Calculated properties

AuAlSe<sub>2</sub> (space group P4<sub>2</sub>/m)
functional: r²SCAN
electron effective mass: 0.55 m_0

monoclinic RuCa2SbO6 (space group #14)
functional: r²SCAN
electron effective mass: 25.00 m_0